Simulation summary

HfN(100)/hexagonal BN(0001) junction
functional: r2SCAN+rVV10
shortest distance across: 2.82 Å
interface dipole: 0.48 eV

AlBN₂ (P4̄m2), at 10 GPa
functional: PBEsol
lowest optical phonon at the zone centre (negative if imaginary): 424.6 cm⁻¹
mean lattice thermal conductivity at 300 K: 169.9 W/(m K)
lattice thermal conductivity across the c axis at 300 K: 181.1 W/(m K)
lattice thermal conductivity along the c axis at 300 K: 147.6 W/(m K)
mean lattice thermal conductivity at 300 K with a single isotope of each element: 174.0 W/(m K)

monoclinic InVO4 (C2/m)
functional: DD-RSH-CAM with spin-orbit coupling
theoretical excess of the least direct gap over the band gap by DD-RSH-CAM: 0.10 eV

zinc-blende cobalt monoxide (F4̄3m)
functional: r2SCAN+U
vibrational free energy (50 K): 60 meV/atom
vibrational free energy (100 K): 58 meV/atom
vibrational free energy (200 K): 48 meV/atom
vibrational free energy (298 K): 29 meV/atom
vibrational free energy (600 K): -64 meV/atom
vibrational free energy (1000 K): -244 meV/atom

CaRhIrSi₂ (I4̄m2)
functional: r2SCAN
field gradient Vzz (Ca): -2.11 ×10²¹ V/m²
field gradient's asymmetry (Ca): 0.00
quadrupole coupling size (Ca): 2.08 MHz
highest NQR line (Ca): 0.447 MHz

FeCrF₆ (R3̄)
functional: r2SCAN+U
mean phonon frequency (Fe): 278 cm-1
mean phonon frequency (Cr): 339 cm-1
mean phonon frequency (F): 318 cm-1

As₂Te₂Se (R3̄m)
functional: r2SCAN+rVV10
energy of formation: -0.05 eV per atom

C₁₂H₁₀N₁₀Zn (P1̄)
functional: HSE06
theoretical band gap: 4.32 eV